DFT results

monoclinic Na6CdSi2 [#12] by r2SCAN shifted to the HSE06 gap -> n at 589 nm along the indicatrix axis 34° from the crystallographic c axis 3.03, n (λ = 589 nm, E at 24° to a) 2.71, refractive index at 589 nm for light polarized along b 2.93
monoclinic Ni2PtS6 [#12] by r2SCAN+rVV10 shifted to the HSE06 gap -> n (λ = 589 nm, E at 16° to a) 3.01, refractive index at 589 nm for light polarized along b 4.62, n at 589 nm along the indicatrix axis 40° from the crystallographic c axis 4.78
triclinic KHg2PdBr8 [#2] by r2SCAN+rVV10 shifted to the HSE06 gap -> n at 589 nm along the indicatrix axis 46° from the crystallographic c axis 2.44, n (λ = 589 nm, E at 51° to b) 2.73, n (λ = 589 nm, E at 48° to a) 3.05
monoclinic FrAsSe3 [#4] by r2SCAN+rVV10 shifted to the HSE06 gap -> refractive index at 589 nm for light polarized along b 2.61, n at 589 nm along the indicatrix axis 22° from the crystallographic c axis 2.83, n (λ = 589 nm, E at 32° to a) 3.30